First-principles data

[DFT (PBE)] bcc Rb: cell volume = 182.3 Å³, number of atoms in the cell = 2
[r2SCAN+U] CsCoO(BO₃) (P1): cell volume (7 atoms) = 123.3 Å³
[r2SCAN meta-GGA] ThRhGa (P6̄2m): cell volume = 182.8 Å³, number of formula units Z = 3
[rVV10] TaWV₂S₈ (Pmm2): cell volume = 224.5 Å³, number of formula units Z = 1, volume per atom = 18.71 Å³
[r2SCAN meta-GGA] Co₄Rh (I4/m): cell volume (Z = 2) = 116.4 Å³, volume per atom = 11.64 Å³
[HSE06 hybrid DFT] Ba₆Sn₂PbGe₃ (C2): cell volume = 885.4 Å³, number of atoms in the cell = 24
[r2SCAN+rVV10] Ir₃In₃B (P6̄2m): cell volume = 116.3 Å³, number of formula units Z = 1
[r2SCAN meta-GGA] Sc₂GaSi₂ (P4/mbm): cell volume (Z = 2) = 173.1 Å³, volume per atom = 17.31 Å³
[r2SCAN meta-GGA] TaIrPtAl (R3m) (remark: doubtful: it relaxed to a cell whose proportions differ from the given one's by over 8%): cell volume (hexagonal axes) = 188.4 Å³, number of atoms in the cell = 12
[r2SCAN meta-GGA] NiPdF4 (P21/c): cell volume (Z = 2) = 135.4 Å³, volume per atom = 11.28 Å³
[DFT (PBEsol)] Sc4Si7 (Pmm2): cell volume = 180.7 Å³, number of formula units Z = 1
[HSE06+D3] CO₂ (Pbcn): cell volume (Z = 4) = 186.1 Å³
[r2SCAN meta-GGA] Heusler Ni₂NbGa: cell volume (16 atoms) = 208.8 Å³
[r2SCAN meta-GGA] SrAl₂Te₄ (Cccm): cell volume (Z = 4) = 952.5 Å³
[r2SCAN meta-GGA] PdO₂ (Pbcn): cell volume = 125.4 Å³, number of formula units Z = 4
[r2SCAN meta-GGA] Sr23Si8XeO40 (P4): cell volume = 1039 Å³, number of formula units Z = 1